DFT results

| formula | space group | theory | gravimetric heat capacity (T = 300 K) [kJ/(kg K)] | electronic contribution to the heat capacity [J/(mol K)] |
|---|---|---|---|---|
| hexagonal Al5Rh2 | P63/mmc, hexagonal | r2SCAN meta-GGA | 0.461 | 0.7 |
| cubic BaPtSi | P213, cubic | r2SCAN meta-GGA | 0.197 | 0.6 |